[r2SCAN+rVV10] LiTl2ScCl6 in Fm-3m: ⟨V_Bader⟩(Li) = 3.5 Å^3, ⟨V_Bader⟩(Tl) = 30.5 Å^3, ⟨V_Bader⟩(Sc) = 9.4 Å^3, ⟨V_Bader⟩(Cl) = 28.4 Å^3